crystal  symmetry  functional  linear specific heat coefficient γ [mJ/(mol K²)]
FeCaPN  P4/nmm  PBEsol+DMFT  1.524